| Crystal | Space group | Functional | Result |
|---|---|---|---|
| InGa₂PAs₂ | Cm | r²SCAN | volume of the unit cell 283.5 Å³; number of atoms in the cell 12 |
| InGa₃P₂As₂ | P3m1 | PBEsol+D3 | unit-cell volume 180.6 Å³; number of formula units Z 1; volume per atom 22.58 Å³ |
| Li₃YP₂ | P3̄m1 | r²SCAN | volume of the conventional unit cell 96.23 Å³; number of formula units Z 1 |
| Co2SiWO7 | Cm | PET-OMat-S (machine-learned potential) | volume of the unit cell (22 atoms) 279.3 Å³ |